DFT results

| formula | space group | functional | result |
|---|---|---|---|
| BeHfO₃ | R3̄c | r2SCAN, quasi-harmonic to first order, at constant pressure, with the electrons' part, if any | heat capacity at constant pressure at 300 K (r2SCAN) 85.5 J/(mol K) |
| SrGaSn₅ | Cmc2₁ | PET-MAD, harmonic, on a structure that the potential relaxed and DFT didn't | upper edge divided by lower edge of the lowest-frequency gap in the phonon spectrum computed with a machine-learning force field (1 without a gap) 1.04; MLIP zero-point energy E_ZPE 20.6 meV atom⁻¹; vibrational entropy at 298 K from a machine-learning potential 309.4 J/(mol K) |
| IrRuCuAl | F4̄3m | PBEsol+DMFT | Sommerfeld constant 13.404 mJ/(mol K²) |
| La8Co3Pd2 | C2/m | r2SCAN meta-GGA | energy above the ground-state hull 122 meV atom⁻¹; cohesive energy of the solid 4.33 eV per atom; total density of states (TDOS) at EF 0.79 per eV per atom; band-structure Sommerfeld coefficient γ_band 24.3 mJ/(mol K²); density 6.37 g/cm3 |